First-principles data

According to PBE+U, NaFe2OF5 (Imm2, #44) has a lead of the best altermagnetic order over the best other of 50.4 meV per magnetic atom, a mean altermagnetic splitting of 0.053 eV and a largest altermagnetic splitting of 0.31 eV.